DFT results

Within DFT (r2SCAN), Zr4Al3 (P6/mmm, #191) is found to have a vibrational contribution to the entropy at 50 K of 10.5 J/(mol K), a vibrational contribution to the entropy at 100 K of 52.5 J/(mol K), a vibrational contribution to the entropy at 200 K of 137.2 J/(mol K), a vibrational contribution to the entropy at 298 K of 198.1 J/(mol K), a vibrational contribution to the entropy at 600 K of 315.0 J/(mol K) and a vibrational contribution to the entropy at 1000 K of 403.2 J/(mol K).